Calculated properties

[HSE06 + SOC] K3BAs2 [C2/c], electrons: Seebeck coefficient α for a doping density of 1e+18/cm³ at 900 K = -684 uV/K, Seebeck coefficient α for a doping density of 1e+19/cm³ at 900 K = -486 uV/K, Seebeck coefficient α for a doping density of 1e+20/cm³ at 900 K = -291 uV/K, Seebeck coefficient α for a doping density of 1e+21/cm³ at 900 K = -107 uV/K
[HSE] TbRbS₂ [#166], holes: Seebeck coefficient α for a doping density of 1e+18/cm³ at 900 K = 719 uV/K, Seebeck coefficient α for a doping density of 1e+19/cm³ at 900 K = 521 uV/K, Seebeck coefficient α for a doping density of 1e+20/cm³ at 900 K = 325 uV/K, Seebeck coefficient α for a doping density of 1e+21/cm³ at 900 K = 155 uV/K
[HSE] Pt₃NdB [#99], electrons: Seebeck coefficient α for a doping density of 1e+18/cm³ at 900 K = 1 uV/K, Seebeck coefficient α for a doping density of 1e+19/cm³ at 900 K = 1 uV/K, Seebeck coefficient α for a doping density of 1e+20/cm³ at 900 K = 1 uV/K, Seebeck coefficient α for a doping density of 1e+21/cm³ at 900 K = -4 uV/K
[r²SCAN + SOC] ordered Mg₀.₂₅Hg₀.₅Cd₀.₂₅Se [#121], holes (remark: The undoped crystal's own electrons and holes change the coefficient by 10 μV/K or more up to 10¹⁸ per cm³ at 600 K and up to 10¹⁹ at 900 K, and the second set's often at heavier doping and lower temperature too. Those values, of which some even have their sign reversed, hang on the gap, and on giving electrons and holes the same relaxation time. r2SCAN usually makes a gap too narrow. HSE06 gives these bands a gap of 1.03 eV): Seebeck coefficient α for a doping density of 1e+18/cm³ at 900 K = -49 uV/K, Seebeck coefficient α for a doping density of 1e+19/cm³ at 900 K = 465 uV/K, Seebeck coefficient α for a doping density of 1e+20/cm³ at 900 K = 305 uV/K, Seebeck coefficient α for a doping density of 1e+21/cm³ at 900 K = 142 uV/K
[HSE06 + SOC] GaLiSi₂O₆ [#15], electrons: Seebeck coefficient α for a doping density of 1e+18/cm³ at 900 K = -534 uV/K, Seebeck coefficient α for a doping density of 1e+19/cm³ at 900 K = -337 uV/K, Seebeck coefficient α for a doping density of 1e+20/cm³ at 900 K = -156 uV/K
[HSE] praseodymium oxytelluride (Pr₂O₂Te) [#139], electrons: Seebeck coefficient α for a doping density of 1e+18/cm³ at 900 K = -784 uV/K, Seebeck coefficient α for a doping density of 1e+19/cm³ at 900 K = -586 uV/K, Seebeck coefficient α for a doping density of 1e+20/cm³ at 900 K = -386 uV/K, Seebeck coefficient α for a doping density of 1e+21/cm³ at 900 K = -181 uV/K
[HSE06 + SOC] Sr(SCN)2 [C2/c], holes: Seebeck coefficient α for a doping density of 1e+18/cm³ at 900 K = 783 uV/K, Seebeck coefficient α for a doping density of 1e+19/cm³ at 900 K = 585 uV/K, Seebeck coefficient α for a doping density of 1e+20/cm³ at 900 K = 387 uV/K, Seebeck coefficient α for a doping density of 1e+21/cm³ at 900 K = 193 uV/K
[r²SCAN + SOC] MgZnTe2 [Pmn21], electrons: Seebeck coefficient α for a doping density of 1e+18/cm³ at 900 K = -576 uV/K, Seebeck coefficient α for a doping density of 1e+19/cm³ at 900 K = -382 uV/K, Seebeck coefficient α for a doping density of 1e+20/cm³ at 900 K = -211 uV/K, Seebeck coefficient α for a doping density of 1e+21/cm³ at 900 K = -106 uV/K
[r²SCAN + SOC] shandite-type SnInCo₃S₂, holes (remark: The undoped crystal's own electrons and holes change the coefficient by 10 μV/K or more up to 10¹⁹ per cm³ at 300 K, up to 10²⁰ at 600 K and up to 10²¹ at 900 K, and the second set's often at heavier doping and lower temperature too. Those values hang on the gap, and on giving electrons and holes the same relaxation time. r2SCAN usually makes a gap too narrow. HSE06 gives these bands a gap of 0.62 eV): Seebeck coefficient α for a doping density of 1e+18/cm³ at 900 K = 34 uV/K, Seebeck coefficient α for a doping density of 1e+19/cm³ at 900 K = 38 uV/K, Seebeck coefficient α for a doping density of 1e+20/cm³ at 900 K = 75 uV/K, Seebeck coefficient α for a doping density of 1e+21/cm³ at 900 K = 140 uV/K
[HSE06 + SOC] SrPdP2O7 [Imma], electrons (remark: The electrons are so heavy that they may hop rather than move in bands, which the calculation assumes): Seebeck coefficient α for a doping density of 1e+18/cm³ at 900 K = -764 uV/K, Seebeck coefficient α for a doping density of 1e+19/cm³ at 900 K = -566 uV/K, Seebeck coefficient α for a doping density of 1e+20/cm³ at 900 K = -367 uV/K, Seebeck coefficient α for a doping density of 1e+21/cm³ at 900 K = -165 uV/K
[r²SCAN + SOC] CdI2-type magnesium iodide, holes: Seebeck coefficient α for a doping density of 1e+18/cm³ at 900 K = 728 uV/K, Seebeck coefficient α for a doping density of 1e+19/cm³ at 900 K = 530 uV/K, Seebeck coefficient α for a doping density of 1e+20/cm³ at 900 K = 334 uV/K, Seebeck coefficient α for a doping density of 1e+21/cm³ at 900 K = 152 uV/K